First-principles data

At the r2SCAN+rVV10 level, orthorhombic BaAg<sub>2</sub>(112) on an orthorhombic LaYO<sub>3</sub>(001) substrate shows a shortest distance across of 2.56 Å and an interface dipole of 0.478 eV.

According to r2SCAN+rVV10, orthorhombic La<sub>3</sub>TaO<sub>7</sub>(001) on a tetragonal CdZnTe<sub>2</sub>(100) [zincblende (110)] substrate has a shortest distance across of 2.21 Å.